Crystal; Symmetry; Theory; Result
tetragonal Pt3Ni2Cd; P4/mmm, No. 123; DFT-PBEsol; "conventional cell volume 84.32 Å³; number of atoms in the cell 6"
orthorhombic TiMo5IrAg; Pmm2, No. 25; DFT-PBEsol; "conventional cell volume (8 atoms) 122.5 Å³; volume per atom 15.31 Å³"
trigonal Zn6S3SeTe2; P3m1, No. 156; DFT-PBEsol; "conventional cell volume 270.0 Å³; number of atoms in the cell 12"
monoclinic V3SbO10; Pc, No. 7; r²SCAN+rVV10; "conventional cell volume 360.6 Å³; number of atoms in the cell 28"